Computed values

- ZrMoN [P4/nmm, #129]: r²SCAN volume 13.5 Å³/atom
- AgGaGeSe4 [I-4], +1.2% uniaxial strain along [100]: PET-OMat-S (machine-learned potential) energy relative to the unstrained cell 0.379 meV/atom, uniaxial stress, positive in tension 0.365 GPa
- CsSmO₂ [P6₃/mmc, #194]: r²SCAN strongest infrared line 208 cm-1, strongest infrared line's intensity 2081 km/mol, total infrared intensity 2864 km/mol, highest polar longitudinal frequency 462 cm-1
- Li₅Ni₃N₃ [P-62m, #189]: r²SCAN volume 11.4 Å³/atom
- Sc₄C₂SCl [R-3m, #166]: r²SCAN shear modulus 74 GPa, Young's modulus 181 GPa
- KFe₃(CO₃)₄ [C2, #5]: r²SCAN+U net magnetic moment 0.00 μB/atom
- Zr₄PSe₅ [C2/m, #12]: r²SCAN states at the Fermi level per eV per atom of its element (Zr 4d) 0.67, states at the Fermi level per eV per atom of its element (P 3p) 0.037, states at the Fermi level per eV per atom of its element (Se 4p) 0.15
- La3Ir2 [R-3]: r²SCAN elastic constant (C11) 87.7 GPa, elastic constant (C12) 61.2 GPa, elastic constant (C13) 58.3 GPa, elastic constant (C33) 83.5 GPa, elastic constant (C44) 17.5 GPa, elastic constant (C14) -1.9 GPa